## La<sub>2</sub>Y<sub>3</sub>Ge<sub>4</sub> (space group P2<sub>1</sub>/c, monoclinic)
r2SCAN results
La 5d orbital occupancy per atom: 2.0
occupied La 5d band centre relative to E<sub>F</sub>: -1.97 eV
La 4f orbital occupancy per atom: 0.2
occupied La 4f band centre relative to E<sub>F</sub>: -1.24 eV
Y 4d orbital occupancy per atom: 1.9
occupied Y 4d band centre relative to E<sub>F</sub>: -2.02 eV

## Ag2In (space group Cmcm)
r2SCAN results
Ag 4d orbital occupancy per atom: 9.8
occupied Ag 4d band centre relative to E<sub>F</sub>: -5.10 eV
In 5s orbital occupancy per atom: 1.3
occupied In 5s band centre relative to E<sub>F</sub>: -5.82 eV
In 5p orbital occupancy per atom: 2.5
occupied In 5p band centre relative to E<sub>F</sub>: -3.38 eV

## La<sub>3</sub>Ni<sub>7</sub>Ag<sub>2</sub> (space group R-3m, rhombohedral)
r2SCAN results
Ag 4d orbital occupancy per atom: 9.7
occupied Ag 4d band centre relative to E<sub>F</sub>: -5.64 eV

## SrRuPF (space group P4/nmm, tetragonal)
r2SCAN results
Ru 4d orbital occupancy per atom: 7.6
occupied Ru 4d band centre relative to E<sub>F</sub>: -2.69 eV
P 3p orbital occupancy per atom: 3.7
occupied P 3p band centre relative to E<sub>F</sub>: -4.07 eV
F 2p orbital occupancy per atom: 5.8
occupied F 2p band centre relative to E<sub>F</sub>: -6.47 eV